Computed values

Crystal  Symmetry  Theory  Remark  Result
orthorhombic Zr3Co4Ge4  Immm  PBEsol  -  cell volume V (Z = 2) 319.3 Å³; volume per atom 14.52 Å³
monoclinic Cr(SO4)(OH)  Cc  PBE  -  volume of the unit cell 349.1 Å³; number of atoms in the cell 32
9R Li  R-3m  optB86b-vdW  -  unit-cell volume (hexagonal axes, 9 atoms) 183.3 Å³; volume per atom 20.37 Å³
orthorhombic V6Si5  Ibam  r2SCAN  -  unit cell volume (44 atoms) 568.9 Å³; volume per atom 12.93 Å³
orthorhombic Mg2Pb3S4Se  Imm2  HSE06  -  conventional cell volume 613.8 Å³; number of atoms in the cell 20; volume per atom 30.69 Å³
cubic Sr3SnSe  Pm-3m  AM05  -  unit cell volume 191.6 Å³; number of atoms in the cell 5
CsKOs4O12  I-4m2  PBEsol  -  unit cell volume (36 atoms) 514.9 Å³
tetragonal RuRhAg2  P4/mmm  PBEsol  -  conventional cell volume (Z = 1) 60.81 Å³
Sc4InN5  C2/m  PBEsol  -  conventional cell volume 229.5 Å³; number of atoms in the cell 20
cubic VMoRe2  Fm-3m  r2SCAN  -  volume of the conventional unit cell (16 atoms) 232.8 Å³
orthorhombic Zr2Ti19Al39  Pmmm  r2SCAN  -  unit cell volume (60 atoms) 959.4 Å³
tetragonal La2RhAuC  P4/mmm  PBEsol  -  unit cell volume (Z = 1) 107.1 Å³
YAlTiO5  C2/c  r2SCAN  -  unit cell volume 373.1 Å³; number of formula units Z 4
tetragonal ScCo2B2  I4/mmm  r2SCAN  -  cell volume V 101.0 Å³; number of atoms in the cell 10; volume per atom 10.10 Å³
tetragonal CdMnSn  P4/nmm  PBEsol  not the ground state  conventional cell volume (6 atoms) 117.3 Å³; volume per atom 19.54 Å³
trigonal AlGa2N3  P3m1  MACE-MPA-0 (machine-learned potential)  -  unit cell volume 67.97 Å³; number of atoms in the cell 6
epsilon-hafnium dihydride  -  MACE-MPA-0 (machine-learned potential)  doubtful: it relaxed to a cell whose proportions differ from the given one's by over 8%  cell volume V (Z = 2) 52.56 Å³
orthorhombic Na3Cu26  Cmcm  r2SCAN+rVV10  -  conventional cell volume (116 atoms) 1609 Å³
C3H5N9  P-1  r2SCAN+D3(BJ)-ATM  -  cell volume V 329.7 Å³; number of formula units Z 2; volume per atom 9.696 Å³
orthorhombic In3Al3P3Sb2As  Pmm2  PBE  -  cell volume (Z = 1) 320.7 Å³
Zr3PtCu2Al3  P-62m  MACE-MPA-0 (machine-learned potential)  -  unit cell volume (9 atoms) 155.4 Å³
monoclinic ordered ZrSe0.5S0.5  Pc  PBEsol  -  volume of the unit cell 146.6 Å³; number of atoms in the cell 8
cubic Ag3TaTe4  P-43m  HSE06  -  unit-cell volume 276.4 Å³; number of formula units Z 1; volume per atom 34.55 Å³
trigonal NaInSnF6  P312  PET-MAD-S 1.6 (machine-learned potential)  -  cell volume V 165.1 Å³; number of atoms in the cell 9; volume per atom 18.35 Å³
orthorhombic MnCoPtNi  Pmmm  vdW-DF2  -  unit cell volume 55.97 Å³; number of atoms in the cell 4; volume per atom 13.99 Å³
orthorhombic GaAlNAs  P222_1  PBE  -  unit cell volume (Z = 2) 132.4 Å³
cubic InB3N4  P-43m  GFN1-xTB (tight binding)  -  volume of the unit cell 65.61 Å³; number of formula units Z 1
monoclinic CaEuAl3O7  P2_1  r2SCAN  -  unit-cell volume (Z = 2) 303.8 Å³; volume per atom 12.66 Å³
monoclinic La2LuZr5S11  Cm  r2SCAN  -  cell volume V (Z = 2) 805.2 Å³; volume per atom 21.19 Å³
tetragonal LaSi2NbO8  I-4m2  PBEsol  -  unit cell volume 283.4 Å³; number of formula units Z 2
rhombohedral Nb2Ru3Sn2  R3m  PBEsol  -  unit cell volume (hexagonal axes, Z = 3) 361.4 Å³; volume per atom 17.21 Å³
orthorhombic K2HgSe2  Ibam  r2SCAN  -  cell volume (20 atoms) 656.0 Å³; volume per atom 32.80 Å³